DFT-HSE06 predicts that a nearest-neighbor F_i–Ga_In pair in bixbyite In2O3 (Ia-3, cubic) (remark: Ga_In–F_i(+2) can rearrange into a lower defect; Ga_In–F_i can rearrange into a lower defect; shallow levels aren't counted) has a max. stable charge state of 2 e.